DFT results

## Ba4Sn2Bi5 (space group No. 10)
Meep, on r2SCAN+rVV10 results
dense L/S contrast of the mask: 93.8 %
mask's best-focus shift between two pitches: 13.0 nm

## YFe6Ge6 (space group Cmcm)
DFT-r2SCAN results
E_form: -0.21 eV atom⁻¹

## C2/m Ni3Sn4(20-1) on R-3m NiCl2(0001)
r2SCAN+rVV10 results
remark: this method failed a lab check: work of separation
work of separation W_sep: 0.33 J/m²

## BaNi2 (space group No. 11)
r2SCAN+rVV10 results
occupation n_5p per Ba atom: 6.0
occupied Ba 5p band center relative to the Fermi level: -14.15 eV
occupation n_3d per Ni atom: 8.9
occupied Ni 3d band center relative to the Fermi level: -1.87 eV

## ordered Ta0.5Nb0.5CoSi (space group No. 115), (001) biaxial strain, ε = -1.5%
DFT-PBEsol results
softest optical mode frequency at q = 0 (negative if unstable): 151.6 cm^-1

## BaZnSb2 (space group P4/nmm), +2.4% biaxial strain in the (001) plane
DFT-r2SCAN results
remark: doubtful
density of states within about 0.2 eV of the Fermi energy: 0.124 states/eV per atom

## K4NaNp3O12 (space group No. 229)
DFT-r2SCAN results
C11: 171 GPa
C12: 37.3 GPa
C44: 31.2 GPa

## RhV3O9 (space group C2/c)
DFT-r2SCAN results
shear modulus G: 27.9 GPa
Young's modulus: 69.5 GPa
Poisson's ratio σ: 0.25
theoretical density: 3.39 g/cm³
bulk modulus under hydrostatic loading: 43.4 GPa
elastic anisotropy (universal index): 0.79